Simulation summary

rVV10 run on ReSSe (P-3m1) finished: unit cell volume (Z = 2) = 115.9 Å³, volume per atom = 19.31 Å³
hybrid DFT (HSE06) run on Ba₂TeH₂ (#139) finished: unit cell volume (Z = 2) = 268.4 Å³
MACE-MPA-0 (machine-learned potential) run on Sc₂AlC (#194) finished: unit cell volume = 139.3 Å³, number of atoms in the cell = 8
PET-MAD-S 1.6 (machine-learned potential) run on Be3Zn3S5Se (P3m1) finished: unit cell volume = 209.6 Å³, number of atoms in the cell = 12